Calculated properties

According to r2SCAN, the (101) face of tetragonal ordered Ge0.25Si0.75 (space group P-4m2, #115) (terminated by GeSi over 2 Si) has a work function of 5.13 eV.
According to r2SCAN, the (100) face of tetragonal MnGa3 (space group P42/mnm, #136) (terminated by Mn over 2 Ga) has a work function of 4.36 eV.
At the rVV10 level, a sheet of Pt5Se7Te3 (space group Cm) (2 layers) (remark: doubtful) shows a work function of 5.18 eV.
According to r2SCAN, the (100) face of B2 ScCd (space group Pm-3m, #221) (terminated by Cd over Sc) has a work function of 4.03 eV.
Experiment gives NbSi2 (P6222) a work function of 4.18 eV (298 K). According to r2SCAN, the (11-21) face of C40 niobium disilicide (space group P6222, #180) has a work function of 4.32 eV.
According to HSE06, a (110)-oriented slab of PdCuZnAl (thickness ≈ 11 Å, Sn substituted for the outermost Al) has a work function of 4.53 eV.
At the r2SCAN level, the (001) face of tetragonal HoCo2Ge2 (space group I4/mmm, #139) (terminated by Ho over Ge) shows a work function of 2.75 eV.
According to r2SCAN+rVV10, the (10-11) face of rhombohedral Sc2Hf2Co3 (space group R-3m, #166) (d_slab = 11.2 Å) has a work function of 3.31 eV.